- SnGe<sub>4</sub>Si<sub>7</sub> (P3m1): PET-OMat-S (machine-learned potential) conventional cell volume (Z = 1) 270.5 Å³, volume per atom 22.55 Å³
- InTe<sub>2</sub> (Cmcm): rVV10 unit cell volume (12 atoms) 384.8 Å³
- MgHg6Se5Te2 (R3m): LDA cell volume V (hexagonal axes, Z = 3) 1239 Å³
- Mo<sub>2</sub>NbTe<sub>6</sub> (C2/m): r2SCAN+rVV10 unit cell volume (18 atoms) 476.2 Å³
- FePt3O6 (Cmmm): r2SCAN+U cell volume (20 atoms) 225.6 Å³
- CaSiO<sub>2</sub>S (P4mm): SevenNet-l3i5 (machine-learned potential) unit cell volume (Z = 1) 67.45 Å³
- RbCs<sub>3</sub>TeHI (I4mm): PET-MAD-S 1.6+D3(BJ) (machine-learned potential) volume of the conventional unit cell 622.1 Å³, number of formula units Z 2
- Ga2TiO2 (P2/c): r2SCAN unit-cell volume (Z = 16) 1116 Å³
- Pt<sub>3</sub>Te<sub>2</sub> (R32): PBEsol cell volume (hexagonal axes, 15 atoms) 311.8 Å³
- CrLaF<sub>6</sub> (Fm-3m): PBEsol unit-cell volume 597.3 Å³, number of atoms in the cell 32, volume per atom 18.66 Å³
- IrSi2 (Fm-3m): r2SCAN cell volume (12 atoms) 183.2 Å³
- Na3InF6 (Fm-3m): LDA cell volume V (40 atoms) 570.7 Å³, volume per atom 14.27 Å³